Computed values

At the r2SCAN level, Ni8Zn in I4/mmm shows a conventional cell volume of 192.8 Å³, a number of atoms in the cell of 18 and a volume per atom of 10.71 Å³.
According to PBEsol, Sc2RuPd in Fm-3m has a unit-cell volume (Z = 4) of 263.6 Å³.
At the LDA level, RbLiO in P4/nmm (remark: doubtful: it relaxed to a cell whose proportions differ from the given one's by over 8%) shows a unit cell volume of 85.59 Å³, a number of atoms in the cell of 6 and a volume per atom of 14.26 Å³.
At the r²SCANh level, La$_2$WH$_6$ in Fm$\bar{3}$m shows a unit cell volume of 442.1 Å³ and a number of formula units Z of 4.
According to r2SCAN, LaCoSi in P4/nmm has a unit cell volume of 121.4 Å³ and a number of formula units Z of 2.
At the SevenNet-l3i5 (machine-learned potential) level, Co$_7$Ni$_2$Cu in P3m1 shows a unit cell volume of 109.1 Å³, a number of formula units Z of 1 and a volume per atom of 10.91 Å³.
According to SevenNet-0 (machine-learned potential), beta-WB in Cmcm has a unit cell volume (Z = 4) of 84.41 Å³ and a volume per atom of 10.55 Å³.
At the r2SCAN level, Cu$_2$NiO$_2$ in C2/c shows a unit cell volume (20 atoms) of 247.8 Å³.
According to r2SCAN, YThPd$_2$ in Amm2 has a volume of the conventional unit cell of 187.4 Å³ and a number of atoms in the cell of 8.
According to PET-OMat-S (machine-learned potential), AgPbIrH$_6$ in P3m1 has a unit cell volume of 105.4 Å³ and a number of formula units Z of 1.
At the HSE06 level, α-Ti$_2$O$_3$ shows a cell volume V (hexagonal axes, 30 atoms) of 309.3 Å³.
According to PBE, Mo$_2$TiN$_3$ in P2/m has a conventional cell volume (Z = 2) of 119.8 Å³.
According to r2SCAN, V$_2$RuRh$_3$ in P2/m has a unit-cell volume (Z = 1) of 80.82 Å³.
According to r²SCAN+rVV10, tetragonal PbTiO$_3$ in P4mm has a unit cell volume (5 atoms) of 63.20 Å³.
According to PBEsol, Cr$_2$Ru$_3$Cu in P4/mmm has a volume of the unit cell of 75.00 Å³ and a number of formula units Z of 1.
According to PBEsol, Na2CdSnSe4 in C2/m has a unit-cell volume of 379.8 Å³ and a number of atoms in the cell of 16.
At the GFN1-xTB (tight binding) level, cubic GaP shows a volume of the unit cell of 180.5 Å³ and a number of atoms in the cell of 8.
At the r2SCAN level, alpha-cristobalite SiO$_2$ shows a conventional cell volume (12 atoms) of 172.1 Å³.
At the PBEsol level, Ni$_3$Fe in R$\bar{3}$m shows a unit cell volume (hexagonal axes) of 126.8 Å³ and a number of atoms in the cell of 12.
At the optB86b-vdW level, AlS$_3$O$_9$Cl$_3$ in P$\bar{3}$ shows a volume of the conventional unit cell (Z = 2) of 580.8 Å³.
According to r²SCAN+U, RaCoO$_2$Br in Cmcm has a volume of the unit cell (Z = 4) of 470.8 Å³ and a volume per atom of 23.54 Å³.
According to r²SCAN+U, MnF$_3$ in P3$_1$21 has a conventional cell volume of 171.8 Å³ and a number of atoms in the cell of 12.
At the PBEsol level, SnGe$_3$ in Pmn2$_1$ shows a cell volume V of 204.8 Å³, a number of formula units Z of 2 and a volume per atom of 25.60 Å³.
According to PBEsol, Ca$_3$Se$_2$S in Pm has a unit cell volume (12 atoms) of 338.4 Å³.